Crystal	Symmetry	System	Method	Result
Ge2PbSi5	I-42m, no. 121	-	GFN1-xTB (tight binding)	lowest optical phonon frequency at Γ (imaginary shown as negative) 53.43 cm^-1
Nb3AsP2	P-6m2	-	DFT-PBEsol	lowest optical phonon frequency at Γ (imaginary shown as negative) 155.6 cm^-1
ZrPdAg2	I4/mmm	-	DFT-HSE06	lowest optical phonon frequency at Γ (imaginary shown as negative) 104.7 cm^-1
LaSe2	C2/m, no. 12	-	HSE12	lowest optical phonon frequency at Γ (imaginary shown as negative) 56.77 cm^-1
In4LuS8Sc	C2/m, no. 12	ε_biax = -3% in the (010) plane	DFT-PBEsol	lowest optical phonon frequency at Γ (imaginary shown as negative) 48.30 cm^-1
AlCaMgZn2	I-4m2, no. 119	ε_biax = -0.75% in the (001) plane	SOGGA	lowest optical phonon frequency at Γ (imaginary shown as negative) 106.9 cm^-1
LaNRu2Si2	I4/mmm, no. 139	uniaxial strain ε = +3% along [110]	DFT-HSE06	lowest optical phonon frequency at Γ (imaginary shown as negative) -50.76 cm^-1
CsF7LaLu	Amm2, no. 38	-	DFT-PBEsol	lowest optical phonon frequency at Γ (imaginary shown as negative) 41.34 cm^-1; ⟨ε_∞⟩ 2.350; isotropically averaged refractive index n(λ → ∞) 1.533